DFT results

Task: estimate the r2SCAN with spin–orbit coupling result for free carriers (electrons) in BaSrLaBiO₆ [P-1, no. 2].
Answer: 300 K Seebeck coefficient when doped to 1e+18 carriers per cubic centimeter -465 μV/K, 300 K Seebeck coefficient when doped to 1e+19 carriers per cubic centimeter -275 μV/K, 300 K Seebeck coefficient when doped to 1e+20 carriers per cubic centimeter -126 μV/K and 300 K Seebeck coefficient when doped to 1e+21 carriers per cubic centimeter -41 μV/K

Q: What does HSE06 with spin–orbit coupling give for free carriers (electrons) in Ag₂CdSnSe₄ [I-42m, no. 121]?
A: The 300 K Seebeck coefficient when doped to 1e+18 carriers per cubic centimeter is -196 μV/K and the 300 K Seebeck coefficient when doped to 1e+19 carriers per cubic centimeter is -67 μV/K.

Q: What does r2SCAN with spin–orbit coupling give for holes in MgSeO3 [Pnma]?
A: The 300 K Seebeck coefficient when doped to 1e+18 carriers per cubic centimeter is 670 μV/K, the 300 K Seebeck coefficient when doped to 1e+19 carriers per cubic centimeter is 472 μV/K, the 300 K Seebeck coefficient when doped to 1e+20 carriers per cubic centimeter is 278 μV/K and the 300 K Seebeck coefficient when doped to 1e+21 carriers per cubic centimeter is 107 μV/K.

Task: estimate the r2SCAN with spin–orbit coupling result for holes in NaGaCl₄ [P2₁2₁2₁, no. 19] (remark: The holes are so heavy that they may hop rather than move in bands, which the calculation assumes).
Answer: 300 K Seebeck coefficient when doped to 1e+18 carriers per cubic centimeter 730 μV/K, 300 K Seebeck coefficient when doped to 1e+19 carriers per cubic centimeter 532 μV/K, 300 K Seebeck coefficient when doped to 1e+20 carriers per cubic centimeter 336 μV/K and 300 K Seebeck coefficient when doped to 1e+21 carriers per cubic centimeter 153 μV/K